MgAg₂SiS₄ in P-42m, tetragonal | r²SCAN | unit cell volume 173.5 Å³ | number of formula units Z 1
MgHgSe₂ in P-4m2, tetragonal | TM | unit cell volume 109.9 Å³ | number of atoms in the cell 4 | volume per atom 27.48 Å³
NaCl-type LiI | r²SCAN | unit cell volume (8 atoms) 218.1 Å³
Fr₂SiF₆ in Fm-3m, cubic | HSE | unit cell volume 780.8 Å³ | number of atoms in the cell 36
CdZn₃S₂Te₂ in R3m, rhombohedral | vdW-DF3-opt1 | unit cell volume (hexagonal axes) 599.4 Å³ | number of formula units Z 3
LiBeAlF6 in P312 | r²SCAN | unit cell volume 75.33 Å³ | number of atoms in the cell 9 | volume per atom 8.370 Å³
cubic perovskite PbSnO3 in Pm-3m | GGA-PBEsol | unit cell volume 70.89 Å³ | number of atoms in the cell 5 | volume per atom 14.18 Å³
Mo₂MnIr₉ in R-3m, rhombohedral | r²SCAN+rVV10 | unit cell volume (hexagonal axes) 509.8 Å³ | number of atoms in the cell 36
ZrRuS in F-43m | GGA-PBEsol | unit cell volume 204.8 Å³ | number of formula units Z 4 | volume per atom 17.07 Å³
Nb₃Al₂C in P4₁32, cubic | r²SCAN+rVV10 | unit cell volume (24 atoms) 355.4 Å³
Cu₂MnSe₄ in P-3m1, trigonal | r²SCAN | unit cell volume (7 atoms) 146.0 Å³
Ba2PdI2 in P-3m1 | r²SCAN+rVV10 | unit cell volume (Z = 1) 216.3 Å³ | volume per atom 43.26 Å³